orthorhombic Bi₂Ti in Fddd / r2SCAN meta-GGA / λ⟨ω²⟩ (r2SCAN) 89 meV² / r2SCAN logarithmically averaged phonon energy ħω_log 11.5 meV